First-principles data

Crystal; Space group; System; Functional; Result; measured
WMo3; Cmcm; -; DFT (r2SCAN); "unscreened plasma energy of free electrons 7.73 eV; least unscreened plasma energy over polarisations 7.63 eV; lowest plasmon 10.95 eV; sunlight absorbed by an opaque piece 35 %; daylight through a 10 nm film 15 %; width of hyperbolic range 0.00 eV"; -
6H-zinc selenide; -; evaluated at temperature T = 300 K; DFT (r2SCAN); "lattice thermal conductivity 15 W/(m K); isotopically pure lattice thermal conductivity 16 W/(m K); lattice thermal conductivity in 100 nm grains 6.6 W/(m K); lattice thermal diffusivity 8.6 mm²/s; isochoric heat capacity 1.73 MJ/(m³ K); heat capacity weighted anharmonic linewidth percent of frequency 0.95"; ZnSe (F-43m): thermal conductivity = 0.19 W/(cm K) (300 K, lattice part)
Bi1 F7 Ti1; P2₁, monoclinic; -; DFT (r2SCAN); "electronic permittivity 2.83; lowest optical vibration at Γ 55 cm⁻¹; highest vibration at Γ, with the longitudinal shift 703 cm⁻¹; mean frequency of the polar vibrations 107 cm⁻¹"; -
Hf1 Ir1 Rh1 Zr1; F4̄3m, cubic; -; DFT (r2SCAN); "interband ε2 (0.5 eV) 71; interband ε2 (0.75 eV) 32; interband ε2 (1 eV) 26; interband ε2 (1.25 eV) 19; interband ε2 (1.5 eV) 12; interband ε2 (2 eV) 6.2"; -